DFT results

formula & symmetry & functional & remark & result \\
\hline
TaWC & P4/nmm & r2SCAN meta-GGA & - & volume of the conventional unit cell 153.7 Å³; number of atoms in the cell 12 \\
YNiC & #131 & r2SCAN meta-GGA & - & volume of the conventional unit cell 90.60 Å³; number of atoms in the cell 6 \\
V2PtN & Cmcm & r2SCAN meta-GGA & - & volume of the conventional unit cell (16 atoms) 184.3 Å³ \\
CdSe & C2 & DFT (PBEsol) & - & volume of the conventional unit cell (Z = 6) 298.8 Å³ \\
Ti$_8$Mo$_2$NiPt & #139 & EAM (force field) & - & volume of the conventional unit cell (24 atoms) 395.3 Å³; volume per atom 16.47 Å³ \\
β-trigermanium tetranitride & - & DFT (PBE) & - & volume of the conventional unit cell 178.1 Å³; number of atoms in the cell 14 \\
Au3Zn & P4/mmm & DFT (PBEsol) & - & volume of the conventional unit cell 64.55 Å³; number of formula units Z 1 \\
HfAuCuIn & #216 & PET-OMAD-S (machine-learned potential) & - & volume of the conventional unit cell 278.0 Å³; number of atoms in the cell 16; volume per atom 17.37 Å³ \\
ordered Ge$_{0.5}$Si$_2$Sn$_{0.5}$C$_2$ & #82 & r2SCANh & - & volume of the conventional unit cell (20 atoms) 260.6 Å³ \\
carbon ditelluride & #136 & optB88-vdW & - & volume of the conventional unit cell 215.7 Å³; number of formula units Z 2 \\
MgCoBO$_4$ & #62 & r2SCAN meta-GGA & - & volume of the conventional unit cell (28 atoms) 241.4 Å³; volume per atom 8.620 Å³ \\
Y3HfN4 & Cmmm & r2SCAN meta-GGA & - & volume of the conventional unit cell (16 atoms) 218.6 Å³ \\
Y$_3$InN$_4$ & #221 & DFT (PBE) & - & volume of the conventional unit cell (8 atoms) 116.1 Å³ \\
Sr$_6$CN$_2$S & #123 & PET-MAD-S 1.6 (machine-learned potential) & - & volume of the conventional unit cell 248.5 Å³; number of atoms in the cell 10 \\
ordered YFe$_2$Si$_{0.5}$Ge$_{1.5}$ & #38 & r2SCAN meta-GGA & doubtful: it relaxed to a cell whose proportions differ from the given one's by over 8% & volume of the conventional unit cell 328.1 Å³; number of atoms in the cell 20; volume per atom 16.41 Å³ \\
ordered Sc$_{0.1}$In$_{0.3}$Ga$_{0.2}$Al$_{0.4}$N & #5 & HSE06 hybrid DFT & - & volume of the conventional unit cell 494.3 Å³; number of atoms in the cell 40 \\
CdMn$_3$Te$_4$ & #160 & SevenNet-0 (machine-learned potential) & - & volume of the conventional unit cell (hexagonal axes) 798.1 Å³; number of formula units Z 3 \\
RePtAl$_3$ & #156 & r2SCAN meta-GGA & - & volume of the conventional unit cell (Z = 1) 80.55 Å³; volume per atom 16.11 Å³ \\
Ti$_3$NiRh$_2$ & #123 & DFT-LDA & - & volume of the conventional unit cell (Z = 1) 81.88 Å³; volume per atom 13.65 Å³ \\
La2AsIBr & P3m1 & r2SCAN+rVV10 & - & volume of the conventional unit cell 171.8 Å³; number of atoms in the cell 5 \\
CZGeS & #39 & PET-MAD-S 1.6 (machine-learned potential) & - & volume of the conventional unit cell 594.4 Å³; number of formula units Z 4 \\
Fe$_5$Co$_4$Ni & #83 & DFT (PBEsol) & - & volume of the conventional unit cell 109.6 Å³; number of atoms in the cell 10 \\
CaPd$_2$Sn & #166 & r2SCAN meta-GGA & - & volume of the conventional unit cell (hexagonal axes, Z = 3) 256.2 Å³ \\
InAl$_2$AsBi$_2$ & #8 & DFT (PBE) & - & volume of the conventional unit cell (12 atoms) 383.1 Å³; volume per atom 31.92 Å³ \\
FeSi-type ruthenium monosilicide & - & DFT-LDA & - & volume of the conventional unit cell (Z = 4) 101.8 Å³ \\
CeCoSiH & #129 & r2SCAN meta-GGA & - & volume of the conventional unit cell 113.7 Å³; number of formula units Z 2 \\
Zr$_2$ZnAl & #47 & SevenNet-0 (machine-learned potential) & - & volume of the conventional unit cell 76.22 Å³; number of formula units Z 1; volume per atom 19.06 Å³ \\
HfTiGe2O8 & Immm & PET-OMat-S (machine-learned potential) & - & volume of the conventional unit cell 258.6 Å³; number of atoms in the cell 24; volume per atom 10.77 Å³ \\
MnFe2 & Fd-3m & r2SCAN meta-GGA & - & volume of the conventional unit cell 311.5 Å³; number of formula units Z 8 \\
hafnium(IV) silicate & #164 & r2SCAN meta-GGA & - & volume of the conventional unit cell (Z = 2) 265.7 Å³; volume per atom 22.14 Å³ \\
Zr2CdN & Cmcm & DFT (PBEsol) & - & volume of the conventional unit cell 264.5 Å³; number of formula units Z 4; volume per atom 16.53 Å³ \\
ScPb2NbO6 & Amm2 & DFT (PBE) & - & volume of the conventional unit cell 287.7 Å³; number of atoms in the cell 20 \\